the Ti-Co-Ag compound TiCoAg2 in P4mm, tetragonal was studied in DFT-PBEsol, where its direction-averaged ρλ equals 12.12 10⁻¹⁶ Ω m², its basal-plane resistivity scaling figure of merit (ρ0λ) equals 13.72 10⁻¹⁶ Ω m², its c-axis resistivity–mean free path product equals 9.819 10⁻¹⁶ Ω m², its VRH Poisson's ratio equals 0.372, its aggregate compressional wave velocity VP equals 4.567 km/s and its speed of sound (shear waves, polycrystal) equals 2.059 km/s.
Within DFT-PBEsol, TaWC in P3m1 is found to have a direction-averaged ρλ of 11.01 10⁻¹⁶ Ω m², a basal-plane resistivity scaling figure of merit (ρ0λ) of 11.61 10⁻¹⁶ Ω m², a c-axis resistivity–mean free path product of 9.970 10⁻¹⁶ Ω m², a VRH Poisson's ratio of 0.257, an aggregate compressional wave velocity VP of 5.753 km/s and a speed of sound (shear waves, polycrystal) of 3.290 km/s.
Within DFT-r2SCAN, the hafnium niobium carbide HfNbC2 in P4/mmm, tetragonal is found to have a direction-averaged ρλ of 10.08 10⁻¹⁶ Ω m², a basal-plane resistivity scaling figure of merit (ρ0λ) of 10.79 10⁻¹⁶ Ω m², a c-axis resistivity–mean free path product of 8.916 10⁻¹⁶ Ω m², a VRH Poisson's ratio of 0.197, an aggregate compressional wave velocity VP of 7.351 km/s and a speed of sound (shear waves, polycrystal) of 4.518 km/s.
Within DFT-r2SCAN, NiAs-type NiSb is found to have a direction-averaged ρλ of 10.20 10⁻¹⁶ Ω m², a basal-plane resistivity scaling figure of merit (ρ0λ) of 9.981 10⁻¹⁶ Ω m², a c-axis resistivity–mean free path product of 10.68 10⁻¹⁶ Ω m², a VRH Poisson's ratio of 0.297, an aggregate compressional wave velocity VP of 4.804 km/s and a speed of sound (shear waves, polycrystal) of 2.580 km/s.